DFT-r2SCAN gives SrZnIn (space group P-6m2) a density of states at the Fermi level of 0.44 per eV per atom.